- W(BO₃)₂ (C2/m): r²SCAN+rVV10 calculated layer band gap 1.97 eV, calculated layer band gap with spin-orbit coupling 1.92 eV
- C₁₈H₁₈Cu₃N₁₈Na₂O₆ (P-1): HSE06 calculated layer band gap 2.33 eV
- Mg₂Ga₂Se₂S₃ (P-3m1): HSE06 calculated layer band gap 2.73 eV
- YCl₃ (C2/m): HSE06 calculated layer band gap 6.46 eV
- GeNb₂Te₄ (P2₁/c): r²SCAN+rVV10 calculated layer band gap 0.48 eV, calculated layer least direct gap 0.57 eV, calculated layer band gap with spin-orbit coupling 0.46 eV
- C₈H₆CdCl₂N₄ (Cmcm): r²SCAN+rVV10 calculated layer band gap 1.04 eV, calculated layer least direct gap 1.04 eV
- Zn(H2PO2)2 (Pmma): HSE06 calculated layer band gap 6.28 eV
- AlSiS₃ (P-31m): HSE06 calculated layer band gap 3.76 eV